{"compound": "beta-CuSe (001)", "method": "DFT (r2SCAN)", "COOH adsorption energy (r2SCAN) [eV]": -0.46, "HCOO adsorption energy (r2SCAN) [eV]": -0.42, "adsorption energy of COOH relative to that of HCOO at the r²SCAN level [eV]": -0.04}